With r2SCAN, we obtain for LaInO [P4/nmm] (remark: the crystal is unstable) an energy liberated by reaction with solid Al of 1.45 eV per Al atom.